Simulation summary

Na$_{2}$IrN (No. 71) / r²SCAN / conventional cell volume (Z = 2) 141.6 Å³ / volume per atom 17.70 Å³
LaTe$_{2}$ (No. 14) / PET-OMat-S (machine-learned potential) / conventional cell volume (Z = 4) 389.8 Å³
SrMg$_{6}$In$_{4}$ (No. 187) / PBEsol / conventional cell volume (Z = 1) 274.3 Å³
Ag$_{3}$VS$_{3}$Se (No. 160) / vdW-DF3-opt1 / conventional cell volume (hexagonal axes, 24 atoms) 619.3 Å³
LuNi (No. 62) / r²SCAN / conventional cell volume (Z = 4) 147.4 Å³ / volume per atom 18.42 Å³
Zr$_{4}$GaN$_{3}$ (No. 221) / LDA / conventional cell volume (8 atoms) 107.4 Å³
MnCo$_{2}$Ga$_{3}$ (No. 123) / MACE-MPA-0 (machine-learned potential) / conventional cell volume 75.34 Å³ / number of atoms in the cell 6
TaNbN$_{2}$ (No. 150) / MACE-MPA-0 (machine-learned potential) / conventional cell volume 136.1 Å³ / number of atoms in the cell 12 / volume per atom 11.35 Å³
In$_{4}$Ga$_{4}$P$_{2}$SbAs$_{5}$ (No. 42) / PET-OMat-S (machine-learned potential) / conventional cell volume 1703 Å³ / number of atoms in the cell 64
CuGa$_{2}$O$_{4}$ (No. 74) / r²SCAN+U / conventional cell volume (Z = 12) 861.8 Å³
InSi$_{2}$SbO$_{8}$ (No. 119) / vdW-DF-C09 / conventional cell volume (Z = 2) 265.7 Å³
Ni6AuZn5 (P2/m) / PBEsol / conventional cell volume (12 atoms) 142.6 Å³ / volume per atom 11.89 Å³
zircon-type ScPO$_{4}$ / r²SCAN+rVV10 / conventional cell volume (Z = 4) 249.6 Å³
monazite EuPO$_{4}$ / PBE0 / conventional cell volume 284.4 Å³ / number of atoms in the cell 24 / volume per atom 11.85 Å³
La3Y3In3Mg2Al (Imm2) / PBEsol / conventional cell volume (Z = 2) 651.7 Å³ / volume per atom 27.15 Å³
Sc$_{2}$AlP (No. 63) / PET-OMat-S (machine-learned potential) / conventional cell volume 319.8 Å³ / number of atoms in the cell 16 / volume per atom 19.99 Å³
MnCoPd$_{6}$ (No. 123) / r²SCAN / conventional cell volume (8 atoms) 116.1 Å³
NbOCl2 (C2) / r²SCAN+rVV10 / conventional cell volume (Z = 4) 322.1 Å³ / volume per atom 20.13 Å³
Sn$_{3}$CSi$_{12}$ (No. 156) / GFN1-xTB (tight binding) / conventional cell volume (Z = 1) 340.2 Å³
HgSi$_{6}$O$_{12}$ (No. 148) / r²SCAN / conventional cell volume (hexagonal axes) 953.6 Å³ / number of formula units Z 3
Hf$_{4}$Si$_{3}$Ge (No. 10) / PBEsol / conventional cell volume 138.1 Å³ / number of atoms in the cell 8
Ti$_{5}$Bi$_{4}$ (No. 87) / r²SCAN+rVV10 / conventional cell volume (Z = 2) 422.8 Å³ / volume per atom 23.49 Å³
SrZn$_{2}$Sb$_{2}$ (No. 164) / r²SCAN / conventional cell volume (5 atoms) 136.5 Å³ / volume per atom 27.31 Å³
La3CoWO6S3 (P6_3/m) / r²SCAN / conventional cell volume (28 atoms) 422.5 Å³ / volume per atom 15.09 Å³
Nb$_{2}$GeO$_{6}$ (No. 164) / PBEsol / conventional cell volume (9 atoms) 95.61 Å³ / volume per atom 10.62 Å³
ZnO / PBE0 / conventional cell volume (4 atoms) 47.68 Å³
LiAuO$_{2}$ (No. 12) / HSE06 / conventional cell volume (8 atoms) 90.88 Å³
ZnTiCO (R3m) / PET-OMat-S (machine-learned potential) / conventional cell volume (hexagonal axes) 152.9 Å³ / number of formula units Z 3 / volume per atom 12.74 Å³
Ti$_{4}$Co$_{3}$IrGe$_{4}$ (No. 6) / r²SCAN / conventional cell volume (12 atoms) 168.0 Å³ / volume per atom 14.00 Å³
TaAl (No. 166) / PBE / conventional cell volume (hexagonal axes, Z = 3) 104.1 Å³
LuScNb2Si2 (Ima2) / r²SCAN / conventional cell volume 916.5 Å³ / number of atoms in the cell 48
CaCu$_{2}$Ge$_{2}$ (No. 139) / PBE / conventional cell volume (10 atoms) 179.1 Å³